Simulation summary

Within GAM, RaBaSe2 in P4/mmm, tetragonal (1:1 superlattice) is found to have a ⟨ε∞⟩ of 4.913, a direction-averaged n(0) of 2.217 and a birefringence (ne − no) of -0.002.

Within DFT-r2SCAN, TlHSO4 in P2_1/m, monoclinic is found to have an average Bader volume per Tl atom of 30.0 Å3, an average Bader volume per H atom of 1.1 Å3, an average Bader volume per S atom of 3.6 Å3 and an average Bader volume per O atom of 16.3 Å3.

Ru6Hf2B in Fm-3m, cubic was studied in DFT-HSE06, where its min. optical phonon freq. at Γ (imag. as negative) equals 95.63 1/cm.

Within r2SCAN+rVV10 with HSE06 band edges, a cubic CaO(100)/tetragonal SrO2(001) junction, coincidence cell 2 is found to have a VBM of CaO relative to SrO2 of 0.308 eV and a CBM of CaO relative to SrO2 of 0.916 eV.

RuNiSrP2 in I-4m2, tetragonal was studied in DFT-r2SCAN, where its density of states at the Fermi level equals 0.56 per eV per atom.

Within the study of doping limits (r2SCAN, against HSE06's band edges), Li3PS4 in I-42m, tetragonal is found to have an n-type pinning energy below the CBM of 1.59 eV, a VBM-referenced Fermi energy at the hole-doping limit of 0.82 eV and a larger of the n-type and p-type doping limits of 1.59 eV.

Within rev-vdW-DF2, AlCu3Ni3Pt in R3m, rhombohedral is found to have a calculated bandgap of 0.00 eV.

Ba2Zn7F18 in P-1 was studied in DFT-r2SCAN, where its r.m.s. amplitude of vibration of fluorine parallel to the a axis at 298 K equals 0.108 angstrom, its rms vibrational amplitude of F in the b direction at 298 K equals 0.110 angstrom and its rms displacement of F along c at 298 K equals 0.109 angstrom.